Calculated properties

| crystal | symmetry | theory | result |
|---|---|---|---|
| Sn2SiGeO8 | Pmmm | rigid-ion Morse (force field) | cell volume (24 atoms) 250.6 Å³ |
| HfSb<sub>2</sub> | P4/nmm | TPSS | cell volume V 144.4 Å³; number of formula units Z 2 |
| Ba<sub>2</sub>CaZnO<sub>4</sub> | Cmmm | LDA | volume of the unit cell 267.8 Å³; number of atoms in the cell 16 |
| PbMgSnSe<sub>3</sub> | C2 | r²SCAN | volume of the unit cell (Z = 2) 312.4 Å³; volume per atom 26.04 Å³ |
| CaY2Te4 | P-3m1 | r2SCAN+rVV10 | volume of the unit cell 248.2 Å³; number of formula units Z 1 |
| Mg<sub>3</sub>ZnO<sub>4</sub> | Cmmm | MACE-MPA-0 (machine-learned potential) | unit cell volume 156.1 Å³; number of formula units Z 2 |
| SrMg3Ga | P21/m | r²SCAN | unit cell volume 263.4 Å³; number of formula units Z 2; volume per atom 26.34 Å³ |
| Ca<sub>2</sub>Rh | Pnma | optB88-vdW | cell volume V 297.5 Å³; number of formula units Z 4; volume per atom 24.79 Å³ |
| FeSi-type CrGe | - | GGA-PBEsol | cell volume V (8 atoms) 103.8 Å³; volume per atom 12.98 Å³ |
| BaH<sub>2</sub> | P-62m | GGA-PBE | unit-cell volume (9 atoms) 165.0 Å³ |
| Na<sub>3</sub>TeF | Pm-3m | revTPSS | conventional cell volume (5 atoms) 103.0 Å³; volume per atom 20.59 Å³ |
| NbGe | P2<sub>1</sub>3 | GGA-PBEsol | unit-cell volume 132.6 Å³; number of atoms in the cell 8 |
| TiPd2Cd | P4/mmm | r²SCAN | cell volume V 65.43 Å³; number of formula units Z 1 |
| ZrV<sub>2</sub>SiC<sub>4</sub> | P3m1 | GGA-PBEsol | unit cell volume (Z = 1) 95.06 Å³ |
| Y2ZrN3 | P-3m1 | r²SCAN | conventional cell volume 81.66 Å³; number of atoms in the cell 6 |
| Zr<sub>6</sub>FeTeS | P-6 | MACE-MPA-0 (machine-learned potential) | unit cell volume (Z = 1) 178.8 Å³ |
| Cd2SSe | I212121 | GGA-PBEsol | volume of the unit cell 846.5 Å³; number of atoms in the cell 32 |
| UCo<sub>4</sub>B | P6/mmm | MACE-MPA-0 (machine-learned potential) | volume of the conventional unit cell 143.4 Å³; number of formula units Z 2 |
| Mg2Pt3O8 | R-3m | MACE-MPA-0 (machine-learned potential) | unit cell volume (hexagonal axes, 39 atoms) 469.2 Å³ |
| rock salt HgSe | - | r²SCAN | unit-cell volume (8 atoms) 188.8 Å³ |
| YNbO4 | P-4m2 | r²SCAN | cell volume 68.78 Å³; number of atoms in the cell 6 |
| In<sub>3</sub>Al<sub>2</sub>PAs<sub>4</sub> | Cm | GGA-PBE | volume of the conventional unit cell 524.8 Å³; number of formula units Z 2; volume per atom 26.24 Å³ |
| Pt<sub>5</sub>NiAg<sub>4</sub> | P4/mmm | SCAN | unit cell volume (10 atoms) 151.8 Å³; volume per atom 15.18 Å³ |
| Ca<sub>4</sub>ZnIn | P4/mmm | optB88-vdW | unit-cell volume 184.8 Å³; number of atoms in the cell 6; volume per atom 30.80 Å³ |